Simulation summary

[PBEsol] Ba4P2FBr in P2/m: cell volume = 261.8 Å³, number of atoms in the cell = 8
[LDA] KLi3TiS4 in P-43m, no. 215: cell volume = 213.7 Å³, number of formula units Z = 1, volume per atom = 23.75 Å³
[PBE] MoB2 in P63/mmc, no. 194: cell volume (12 atoms) = 110.1 Å³
[PET-OMAD-S (machine-learned potential)] KYTi2O6 in P4/mmm, no. 123: cell volume (10 atoms) = 113.9 Å³
[r2SCAN] CdIr2Se4 in Fd-3m: cell volume = 1234 Å³, number of atoms in the cell = 56, volume per atom = 22.04 Å³
[r2SCAN] Li2Ti2VN5 in P21/c: cell volume = 866.4 Å³, number of formula units Z = 8, volume per atom = 10.83 Å³
[HISS+SOC] Zr2GaSb3 in P-4m2, no. 115: cell volume = 132.5 Å³, number of formula units Z = 1
[r²SCAN+rVV10] Mg3TeO6 in R3: cell volume (hexagonal axes, Z = 3) = 315.0 Å³
[PBEsol] zinc-blende AlP in F-43m, no. 216: cell volume (Z = 4) = 163.8 Å³
[CHGNet 0.3.0+D3(BJ) (machine-learned potential)] SnO2 in P3121, no. 152: cell volume (Z = 3) = 121.4 Å³, volume per atom = 13.49 Å³
[PBEsol] TaMo4 in R-3m, no. 166: cell volume (hexagonal axes, 15 atoms) = 235.8 Å³
[SevenNet-l3i5 (machine-learned potential)] GaWN2 in P63/mmc, no. 194: cell volume = 85.26 Å³, number of formula units Z = 2
[r2SCAN] Mg2ZrRh4Ge in P4/mmm, no. 123: cell volume (8 atoms) = 119.7 Å³
[r2SCAN] MgIn2N2 in P63/mmc, no. 194: cell volume (10 atoms) = 145.1 Å³, volume per atom = 14.51 Å³
[OFR2] Ba2CaAl in P4/mmm, no. 123: cell volume = 171.1 Å³, number of formula units Z = 1
[r2SCAN] Co2ZnSi in Fm-3m: cell volume = 171.9 Å³, number of formula units Z = 4